First-principles data

Formula & Symmetry & Functional & Result \\
\hline
Cu$_3$MoAsSe$_3$ & Cmc2$_1$ & r²SCAN & conventional cell volume (Z = 4) 697.3 Å³ \\
TiTaNb$_2$C$_4$ & P2/m & r²SCAN & conventional cell volume 87.60 Å³; number of formula units Z 1 \\
Sc2SbSe & P4/mmm & GGA-PBEsol & conventional cell volume (4 atoms) 88.81 Å³ \\
Ge$_2$Bi$_2$STe$_4$ & Cm & SevenNet-l3i5 (machine-learned potential) & conventional cell volume 604.0 Å³; number of atoms in the cell 18; volume per atom 33.55 Å³ \\
GaB$_4$AsSb$_4$ & Cm & r²SCAN & conventional cell volume 380.1 Å³; number of formula units Z 2; volume per atom 19.00 Å³ \\
trititanium tetranitride (Ti$_3$N$_4$) & Pm-3m & r²SCAN & conventional cell volume 70.98 Å³; number of formula units Z 1 \\
tantalum orthoborate (TaBO$_4$) & Pmn2$_1$ & r²SCAN & conventional cell volume (24 atoms) 307.0 Å³ \\
wurtzite CdO & P63mc & GGA-PBEsol & conventional cell volume (Z = 2) 65.18 Å³ \\